* Sc₃Co₄P₄ (No. 71): r²SCAN worst-axis ρ0λ 117 ×10⁻¹⁶ Ω m²
* Nb₃ZnC₂ (No. 194): r²SCAN worst-axis ρ0λ 32.4 ×10⁻¹⁶ Ω m²
* Sr2Ag4Zn3 (Fmmm): r²SCAN worst-axis ρ0λ 16.3 ×10⁻¹⁶ Ω m²
* YMgZr (No. 59): r²SCAN worst-axis ρ0λ 39.9 ×10⁻¹⁶ Ω m²
* TaCo₂Rh (No. 123): r²SCAN worst-axis ρ0λ 14.5 ×10⁻¹⁶ Ω m², spin polarisation of the current -44 %
* TiTaRhPt (I-4m2): r²SCAN worst-axis ρ0λ 12.1 ×10⁻¹⁶ Ω m²
* LiPd₂In (No. 139): r²SCAN worst-axis ρ0λ 15.9 ×10⁻¹⁶ Ω m²
* TiAl3-type Pd₃In (No. 139): r²SCAN worst-axis ρ0λ 13.0 ×10⁻¹⁶ Ω m²
* Pd3Bi2Sb2 (C2/m): r²SCAN worst-axis ρ0λ 17.3 ×10⁻¹⁶ Ω m²
* YFe₂Al₂B (No. 123): r²SCAN worst-axis ρ0λ 24.4 ×10⁻¹⁶ Ω m²
* CaFe2B6 (Immm): r²SCAN worst-axis ρ0λ 44.5 ×10⁻¹⁶ Ω m²
* YbNiGa₂ (No. 63): r²SCAN worst-axis ρ0λ 13.9 ×10⁻¹⁶ Ω m²